| formula | symmetry | method | D(E_F) with spin-orbit interaction [per eV per atom] |
|---|---|---|---|
| La2Rh3AgSn4 | P-4m2 | DFT-r2SCAN | 0.68 |
| Ca6Au5P | Cmmm | DFT-r2SCAN | 0.40 |
| U2N2Se | P-3m1 | DFT-r2SCAN | 0.89 |
| Ca4Au3Si | Pmm2 | DFT-r2SCAN | 0.55 |
| Ba5ZnI4 | I4/m | r2SCAN+rVV10 | 0.61 |
| ordered LiHg0.5Zn0.5F4 | C2/m | DFT-r2SCAN | 0.25 |
| Na4Pu3WN8 | C2/m | DFT-r2SCAN | 0.15 |
| La2Pd5Pt5 | Pmmm | DFT-r2SCAN | 0.72 |
| BiCuIn4Se8 | R3m | r2SCAN+rVV10 | 0.03 |
| YAg4Au | F-43m | DFT-r2SCAN | 0.52 |
| Y6MnTe2 | P-62m | r2SCAN+rVV10 | 0.56 |
| ScTeS | Cmcm | r2SCAN+rVV10 | 0.26 |